Simulation summary

crystal & space group & theory & result \\
\hline
C$_{16}$H$_{10}$HgN$_4$O$_2$ & P$\bar{1}$ & r²SCAN+rVV10 shifted to the HSE06 gap & n$_∞$ 2.00; ε$_{inf}$ 3.99; n at 589 nm 2.14; long-wavelength refractive-index anisotropy 0.738; birefringence Δn at 589 nm 0.939; photon energy at which the direct absorption coefficient reaches 1 μm⁻¹ 2.70 eV \\
KNi$_2$(SeO$_4$)$_2$(OH)·H$_2$O & Cm & r²SCAN+U shifted to the HSE06 gap & n$_∞$ 1.74; ε$_{inf}$ 3.04; n at 589 nm 1.77; long-wavelength refractive-index anisotropy 0.038; birefringence Δn at 589 nm 0.039; Abbe number (ν$_d$) 46 \\